DFT results

Q: What does r²SCAN give for the palladium silver antimonide PdAgSb4 [No. 14]?
A: The electronic density of states N(E_F) with SO coupling is 0.50 per eV per atom.

Q: What does r²SCAN give for intermetallic Li5URh6 [No. 65]?
A: The electronic density of states N(E_F) with SO coupling is 0.48 per eV per atom.

Task: estimate the r2SCAN+rVV10 result for Nb4SiTe4 [No. 55].
Answer: electronic density of states N(E_F) with SO coupling 0.11 per eV per atom

Task: estimate the r²SCAN result for Ba2PtIn2 [C2/m].
Answer: electronic density of states N(E_F) with SO coupling 0.70 per eV per atom

Task: estimate the r²SCAN result for intermetallic RuPd2Pt8 [No. 12].
Answer: electronic density of states N(E_F) with SO coupling 1.29 per eV per atom

Task: estimate the r2SCAN+rVV10 result for the calcium tin antimonide CaSnSb [No. 63].
Answer: electronic density of states N(E_F) with SO coupling 0.43 per eV per atom

Task: estimate the r²SCAN result for intermetallic Y2Au4Zn5 [No. 69].
Answer: electronic density of states N(E_F) with SO coupling 0.25 per eV per atom

Task: estimate the r²SCAN result for intermetallic MgZr2Sn [No. 139].
Answer: electronic density of states N(E_F) with SO coupling 0.53 per eV per atom

Task: estimate the r2SCAN+rVV10 result for the thallium silver palladium bromide TlAg2PdBr8 [No. 10].
Answer: electronic density of states N(E_F) with SO coupling 0.23 per eV per atom

Q: What does r²SCAN give for Ta4GeC2 [No. 63]?
A: The electronic density of states N(E_F) with SO coupling is 0.34 per eV per atom.

Task: estimate the r²SCAN result for the tantalum iron silicide TaFeSi [No. 11].
Answer: electronic density of states N(E_F) with SO coupling 0.51 per eV per atom and cohesive energy per atom with spin-orbit coupling (SOC) 6.10 eV/atom

Q: What does r2SCAN+rVV10 give for the rubidium copper gold bromide Rb2Cu2AuBr6 [No. 12]?
A: The electronic density of states N(E_F) with SO coupling is 0.22 per eV per atom.

Task: estimate the r²SCAN result for Sr6Cu2Sn7 [C2/m].
Answer: electronic density of states N(E_F) with SO coupling 0.36 per eV per atom

Q: What does r²SCAN give for Ti2TaAl3 [Cmmm]?
A: The electronic density of states N(E_F) with SO coupling is 0.59 per eV per atom and the cohesive energy per atom with spin-orbit coupling (SOC) is 4.99 eV/atom.

Task: estimate the r²SCAN result for intermetallic TaRh2Pt [No. 123].
Answer: electronic density of states N(E_F) with SO coupling 0.68 per eV per atom and cohesive energy per atom with spin-orbit coupling (SOC) 6.51 eV/atom

Q: What does r²SCAN give for intermetallic ScPdPtZn [No. 119]?
A: The electronic density of states N(E_F) with SO coupling is 0.33 per eV per atom.

Q: What does r²SCAN give for Cu2GeTe2S [Imm2]?
A: The electronic density of states N(E_F) with SO coupling is 0.19 per eV per atom.

Task: estimate the r2SCAN+rVV10 result for Ba2IrSbN [P4/mmm].
Answer: electronic density of states N(E_F) with SO coupling 0.29 per eV per atom

Task: estimate the r²SCAN result for ScMg2Ir [Cmcm].
Answer: electronic density of states N(E_F) with SO coupling 0.48 per eV per atom and cohesive energy per atom with spin-orbit coupling (SOC) 3.94 eV/atom

Q: What does r²SCAN give for the hafnium iron silicide Hf3Fe8Si [No. 160]?
A: The electronic density of states N(E_F) with SO coupling is 0.40 per eV per atom and the cohesive energy per atom with spin-orbit coupling (SOC) is 5.16 eV/atom.

Q: What does r²SCAN give for the strontium platinum silicide SrPt5Si3 [No. 63]?
A: The electronic density of states N(E_F) with SO coupling is 0.34 per eV per atom.

Q: What does r²SCAN give for Hf4InC2As [P-6m2]?
A: The electronic density of states N(E_F) with SO coupling is 0.37 per eV per atom.

Q: What does r²SCAN give for BaRu4Sb12 [Im-3]?
A: The electronic density of states N(E_F) with SO coupling is 0.43 per eV per atom.

Q: What does r²SCAN give for intermetallic Y3Au2Ga [No. 123]?
A: The electronic density of states N(E_F) with SO coupling is 0.53 per eV per atom.